With r2SCAN, we obtain for Na₅ReO₆ (sodium rhenium oxide) (space group C2/m, No. 12) an optical dielectric constant of 3.38, an ionic permittivity of 9.92, a refraction index of 1.84, a birefringence magnitude of 0.028, a sub-bandgap reflectance of 0.087 and an electronic polarisability of 15.0 Å³ per formula unit.

Calculations on InAl₂N₃ (indium aluminum nitride) (space group Cmc2₁, No. 36) with PET-OMAD-S (machine-learned potential) (remark: without LO-TO splitting) yield a highest Γ-point phonon frequency of 709 1/cm.

Calculations on the Ti-Ni-Pt compound TiNiPt₂ (space group I4/mmm, No. 139) with r2SCAN yield a real permittivity ε′ at 633 nm of 22 and an ε2 at 633 nm of 32.

Calculations on C on P's site in Ga7AlP8 (space group F-43m) (site 16e at 0.38 0.38 0.38, in the growth that favours it most) with r2SCAN with HSE06 band edges yield a defect formation energy ΔHD,q (q = 0, EF = EV) of 2.22 eV and a defect formation energy ΔHD,q (q = -1, EF = EV) of 2.29 eV.

With HSE06, we obtain for Si(Al) in ordered Ga₀.₅Al₀.₅N (space group P3m1, No. 156) a charge-state transition level (0/+1) referenced to the VBM of 4.17 eV and a charge-state transition level (0/+1) under the CBM of 0.04 eV.

With r2SCAN, we obtain for the (111) facet of Mg2 O8 Te3 (space group C2/c, No. 15) a surface energy γ of 0.5 J m⁻².

Calculations on Pb2TeCl2 (space group R-3m) with rVV10 yield a lowest q = 0 optical phonon frequency ν_opt (minus sign if imaginary) of 41.00 1/cm.

Calculations on I-42d CuInSe2(110) on I-42d ZnSnP2(110) with r2SCAN+rVV10 with HSE06 band edges (remark: not checked against measurements) yield a valence-band offset (CuInSe₂ minus ZnSnP₂) of 0.06 eV and a conduction-band offset (CuInSe₂ minus ZnSnP₂) of -0.91 eV.

Calculations on HgSnSe (mercury tin selenide) (space group P3m1, No. 156) with HSE06+SOC yield an electrical conductivity per relaxation time σ/τ of the undoped material at room temperature of 47 ×10¹⁸ per Ω m s, an electrical conductivity per relaxation time σ/τ of the undoped material at 600 K of 53 ×10¹⁸ per Ω m s and an electrical conductivity per relaxation time σ/τ of the undoped material at 900 K of 64 ×10¹⁸ per Ω m s.

Calculations on v(O) in Dy2 O1 S2 (space group Pnma, No. 62) with r2SCAN with HSE06 band edges (remark: further charges may be stable; 4f levels left out) yield a charge-state transition level (+1/+2) referenced to the VBM of 2.00 eV, a charge-state transition level (+1/+2) under the CBM of 1.13 eV, a charge-state transition level (0/+1) referenced to the VBM of 2.73 eV and a charge-state transition level (0/+1) under the CBM of 0.40 eV.

Calculations on Ba4 Ni1 O8 Sb1 (space group Cmmm, No. 65) with r2SCAN+U yield a bandgap pressure coefficient αP of 43.4 meV/GPa, a calculated bandgap volume deformation potential αV of -4.41 eV, a calculated aV (lowest direct gap) of -4.31 eV, a fractional change in magnetic moment per fractional change in volume of 1.19 and a B of 102 GPa.

With r2SCAN+U, we obtain for PbMn₂SnO₈ (lead manganese tin oxide) (space group Cmmm, No. 65) an energy above hull (E_hull) of 97 meV atom⁻¹, a calculated density of 7.00 g/cm^3 and a DFT+SOC formation energy of -1.579 eV/atom.

Calculations on P6₃/mmc BN(0001)/F4̄3m CdTe(100), fit 2 with r2SCAN+rVV10 yield a separation work of 0.271 J m⁻², a shortest nearest-neighbor distance across the interface of 3.42 angstrom and an interfacial dipole of -0.419 eV.

Calculations on Hf2TaRu5B2 (space group P4/mbm) with r2SCAN yield a D(EF) of 0.30 per eV per atom.

With r2SCAN, we obtain for Mg₃IrO₆ (magnesium iridium oxide) (space group R3̄, No. 148) (for T = 300 K) a median mean free path of heat-carrying phonons of 42 nm, a median group velocity vg of the heat carriers of 3.3 km/s and a median relaxation time of heat-carrying phonons of 12 ps.

Calculations on TlPuVCl6 (space group P-31c) with r2SCAN+U+rVV10 yield a modulus of the Pu atomic spin moment with SO coupling of 4.56 μB and a modulus of the V atomic spin moment with SO coupling of 2.48 μB.

With r2SCAN, we obtain for neutral v(S) (next to 1 Cd and 3 Zn) in ordered Cd₀.₂₅Zn₀.₇₅S₀.₇₅Se₀.₂₅ (space group Amm2, No. 38) (32 atoms per supercell) an average outward breathing displacement of the defect's nearest neighbours of -0.141 angstrom and a largest host-atom relaxation distance of 0.948 angstrom.

Calculations on NaCdI₃ (sodium cadmium iodide) (space group R3̄, No. 148) with HSE06 yield a calculated smallest direct gap of 3.566 eV.

With r2SCAN, we obtain for the La-Ru compound La₃Ru (space group Pnma, No. 62) a K0 of 38 GPa.

Calculations on Co2 Ni1 O4 Si1 (space group Fmm2, No. 42) with r2SCAN yield a formation energy per atom of -1.5 eV/atom.

Calculations on the Ga-Al compound Ga₇Al₂ (space group P3̄1m, No. 162) with r2SCAN yield a D(EF) of 0.36 per eV per atom.

Calculations on the (011) facet of Nb-Mo-Ru compound Nb₄Mo₃Ru (space group Pmmm, No. 47) (top layer half a layer of NbRu, then NbMo) with r2SCAN yield a work function φ of 3.6 eV.

Calculations on the (100) facet of Y-Pd compound Y₃Pd (space group Pnma, No. 62) (top layer 2 Y, then Pd) with r2SCAN yield a mean of the two principal surface stresses (tension positive) of 1.5 N/m.

Calculations on CsIn₂CrF₆ (cesium indium chromium fluoride) (space group Pnnm, No. 58) with r2SCAN+U yield a net magnetic moment μ of 0.3 μ_B/atom.

Calculations on the (10-11) surface of CaCl2·6H2O (space group P321) (ending in H over H, O and H, from the bulk band edges) with r2SCAN+rVV10 yield a CBM depth below vacuum of 1.5 eV.

With r2SCAN, we obtain for brownmillerite Sr₂In₂O₅ (uniaxial strain ε = +1.6% along [100]) an εs of 14.

Calculations on RuIrB₂ (ruthenium iridium boride) (space group P6̄m2, No. 187) with r2SCAN yield an average Ru Bader charge of 0.05 e, an average Ir Bader charge of -0.30 e and an average B Bader charge of 0.13 e.

Calculations on Ba6 H1 O1 Rb2 Sb5 (space group I4/mcm, No. 140) with r2SCAN+rVV10 yield a minimum Ba–O interatomic distance of 2.53 angstrom, a minimum Ba–H interatomic distance of 2.61 angstrom, a minimum Sb–Sb interatomic distance of 2.89 angstrom, a minimum Rb–H interatomic distance of 3.28 angstrom and a minimum Ba–Sb interatomic distance of 3.55 angstrom.

With r2SCAN with independent particles and HSE06's gap, we obtain for monoclinic ZrO2 (space group P21/c) (gap: HSE06, wavelength: 589, thickness: 500) a polarization-dependent absorption edge shift of 0.56 eV, an α(589 nm) of 0.00 per μm, a maximum theoretical power conversion efficiency (PCE) of a solar absorber layer 500 nm thick of 0.0 %, an ε∞ (IPA) of 4.46 and an Abbe no. of 40.3. Measurements on ZrO2 (phase not stated) find an electronic permittivity of 4.8 (refractive index squared).

Calculations on K₃PmDy₂O₆ (potassium promethium dysprosium oxide) (space group C2/m, No. 12) with r2SCAN yield a me* of 0.70 m_0.

With r2SCAN+SOC, we obtain for CB electrons in Ge1 K1 Na1 O3 (space group Pna2₁, No. 33) a Seebeck coefficient S at T = 900 K and doping concentration 1e+18 cm⁻³ of -533 uV/K, a Seebeck coefficient S at T = 900 K and doping concentration 1e+19 cm⁻³ of -336 uV/K and a Seebeck coefficient S at T = 900 K and doping concentration 1e+20 cm⁻³ of -155 uV/K.

With r2SCAN, we obtain for the Nd-Au-In compound NdAuIn (space group P6̄2m, No. 189) an energy below which phonons contribute half of the electrical resistivity at 77 K of 8.0 meV.